Computed values

1. rhombohedral V3Ru4Si (R-3m): r2SCAN total spin moment 1.69 μB/formula unit
2. orthorhombic Sr2Ag2Hg2Nb3O10 (Cmmm): r2SCAN+rVV10 total spin moment 0.00 μB/formula unit
3. orthorhombic Rb2Pt3Se4 (Fmmm): r2SCAN+rVV10 total spin moment 0.00 μB/formula unit
4. cubic Ce3AlN (Pm-3m): HISS total spin moment 3.22 μB/formula unit
5. monoclinic Fe3Ag3Se4 (Cm): revTPSS (remark: another spin order may be lower) total spin moment 10.48 μB/formula unit
6. C15 ZrCo2 (Fd-3m): r2SCAN+D3 total spin moment 2.01 μB/formula unit
7. LuCo3O6 (P212121): r2SCAN total spin moment 0.00 μB/formula unit
8. monoclinic AgBi2AuSe4 (C2/c): r2SCAN+rVV10 total spin moment 0.00 μB/formula unit
9. CaCu5-type LaNi5: r2SCAN total spin moment 1.79 μB/formula unit
10. orthorhombic Ca4SiO2 (Cmmm): r2SCAN total spin moment 0.00 μB/formula unit
11. monoclinic Na2CoSnO4 (C2/m): PBE (remark: another spin order may be lower) total spin moment 3.00 μB/formula unit
12. tetragonal CsCuVN2 (P-4m2): LDA total spin moment 0.00 μB/formula unit
13. VCr2O6 (P-421m): PBE (remark: another spin order may be lower) total spin moment 5.00 μB/formula unit
14. CrRh4NiAl2 (P4/mmm): PBEsol (remark: another spin order may be lower) total spin moment 3.47 μB/formula unit
15. monoclinic Mn2Al3Si3O11(OH)3 (P21/m): HSEsol (remark: in its own antiferromagnetic order) total spin moment 0.00 μB/formula unit
16. triclinic KW5ReAsTe7 (P1): r2SCAN total spin moment 0.00 μB/formula unit
17. rhombohedral TlPbSF (R3m): r2SCAN+rVV10 total spin moment 0.00 μB/formula unit
18. Sr2CaF6 (Immm): r2SCAN+rVV10 total spin moment 0.00 μB/formula unit
19. Sc5SbTe5 (C2/m): r2SCAN+rVV10 total spin moment 0.00 μB/formula unit
20. monoclinic Ta3Pt4C (Pm): r2SCAN total spin moment 0.00 μB/formula unit
21. monoclinic Mn2Fe2Pt5Ni7 (P2): PBE (remark: another spin order may be lower) total spin moment 18.88 μB/formula unit
22. NiInGe (R-3m): r2SCAN total spin moment 0.00 μB/formula unit
23. tetragonal V2CrCoIr2Al2 (P-4m2): r2SCAN total spin moment 1.00 μB/formula unit
24. NaYbCu2F8 (I422): r2SCAN total spin moment 1.00 μB/formula unit